According to r2SCAN+SOC, hexagonal Cu1 Ge2 La2 Pd1 (space group #187) has a unit-cell volume (6 atoms) of 136.1 Å³.
According to PET-MAD-S 1.6 (machine-learned potential), tetragonal Au5 P1 Zr1 (space group #123) has a unit cell volume (Z = 1) of 131.1 Å³.
According to GGA-PBEsol, rhombohedral Al1 In2 O6 Sc1 (space group #146) has a volume of the conventional unit cell (hexagonal axes) of 340.0 Å³ and a number of atoms in the cell of 30.
At the GGA-PBEsol level, cubic SrTaO3 shows a cell volume V of 65.10 Å³ and a number of formula units Z of 1.
According to r2SCAN+U, monoclinic ferrous titanate (space group #9) has a cell volume V of 210.6 Å³, a number of atoms in the cell of 20 and a volume per atom of 10.53 Å³.
According to r²SCAN, orthorhombic Bi2 Ir1 Sc5 (space group #62) has a unit cell volume of 749.1 Å³ and a number of formula units Z of 4.
According to r²SCAN, Tl2TiO3 (space group Pnma) has a unit cell volume of 464.2 Å³ and a number of atoms in the cell of 24.
At the r²SCAN level, triclinic Cu8 Ga7 Ir1 O16 (space group #1) shows a unit cell volume of 381.1 Å³ and a number of atoms in the cell of 32.
At the MACE-MPA-0 (machine-learned potential) level, V2MoZrN4 (space group P-6m2) shows a cell volume (Z = 1) of 80.70 Å³ and a volume per atom of 10.09 Å³.
At the r²SCAN level, InGa2Bi3 (space group P2/m) shows a unit-cell volume of 164.5 Å³ and a number of formula units Z of 1.
At the MACE-MPA-0 (machine-learned potential) level, monoclinic Ge3 N8 Si3 (space group #6) shows a cell volume of 162.3 Å³ and a number of atoms in the cell of 14.
According to r²SCAN, tetragonal inverse spinel magnesium orthostannate has a cell volume V of 322.8 Å³ and a number of formula units Z of 4.
According to GGA-PBE, cubic stannic oxide (space group #227) has a conventional cell volume of 707.8 Å³ and a number of formula units Z of 8.
At the PET-OMat-S (machine-learned potential) level, rhombohedral Pb5 S2 Se3 (space group #166) shows a unit-cell volume (hexagonal axes) of 864.1 Å³, a number of formula units Z of 3 and a volume per atom of 28.80 Å³.
At the SCAN+rVV10 level, half-Heusler TiNiPb (space group F-43m) shows a unit cell volume (Z = 4) of 210.4 Å³.
At the GGA-PBEsol level, RbNaCdS2 (space group I-4m2) shows a volume of the conventional unit cell of 258.0 Å³ and a number of atoms in the cell of 10.